DFT results

When SnSiO3 (R-3) is calculated with r2SCAN, the lowest optical phonon at the zone centre (negative if imaginary) is 122.5 cm⁻¹, the mean lattice thermal conductivity at 300 K is 20.58 W/(m K), the lattice thermal conductivity across the c axis at 300 K is 30.02 W/(m K), the lattice thermal conductivity along the c axis at 300 K is 1.694 W/(m K) and the mean lattice thermal conductivity at 300 K with a single isotope of each element is 21.26 W/(m K).
We ran PBEsol on Na2YbCl4 (I4/mmm) and found that its lowest optical phonon at the zone centre (negative if imaginary) is -86.07 cm⁻¹.